At the HSE06 level, HgTh2N2S2 in P42/nmc shows a computed band gap of 1.98 eV.
At the PBEsol level, B3P2Sb in I-4m2, #119 shows a hole mass (harmonic mean over directions) of 0.254 m_e.